{"formula": "largely disordered LaTa on a-ZrO2", "xc": "r2SCAN with HSE06 band edges", "remark": "a learned potential made the glass; doubtful", "hole barrier [eV]": 4.371}
{"formula": "crystalline IrW on amorphous Al2O3 with 2 O/nm² between them", "xc": "r2SCAN with HSE06 band edges", "remark": "a learned potential made the glass; doubtful", "hole barrier [eV]": 3.494}